Computed values

Formula & Symmetry & Functional & Remark & top zone-centre optical mode [cm-1] \\
\hline
orthorhombic YTeO$_6$N & Cmce, no. 64 & r2SCAN+rVV10 & without LO-TO splitting & 1554 \\